Computed values

Tl₆PbBr₈ [R3̄] was studied in r²SCAN+rVV10, where its energy of formation equals -0.9 eV per atom.
Within HSE06 + spin-orbit coupling, free holes in hexagonal CaAl₂O₄ is found to have a Seebeck coefficient at 900 K (doping 1e+18 per cm³) of 782 μV/K, a Seebeck coefficient at 900 K (doping 1e+19 per cm³) of 584 μV/K, a Seebeck coefficient at 900 K (doping 1e+20 per cm³) of 386 μV/K and a Seebeck coefficient at 900 K (doping 1e+21 per cm³) of 191 μV/K.